DFT results

- rutile titanium(IV) oxide: CHGNet 0.3.0 (machine-learned potential) unit cell volume (6 atoms) 64.16 Å³
- Co8Al [I4/mmm]: PBEsol unit cell volume (18 atoms) 191.4 Å³
- Sr3GeSe [#156]: r²SCAN volume of the unit cell 174.6 Å³, number of atoms in the cell 5
- CdSbO2F [#11]: r2SCAN+D3(BJ) unit cell volume (10 atoms) 153.0 Å³
- demicheleite-(I) (bismuth thioiodide): PBE+D3(BJ) unit cell volume 358.3 Å³, number of formula units Z 4
- bismuth copper oxide (Bi2Cu4O5) [#5]: r²SCAN cell volume (22 atoms) 315.5 Å³
- beryllium tungstate [#14]: r²SCAN conventional cell volume 384.2 Å³, number of atoms in the cell 24, volume per atom 16.01 Å³
- NbTa3In2Li2N8 [#21]: PBEsol conventional cell volume 337.3 Å³, number of formula units Z 2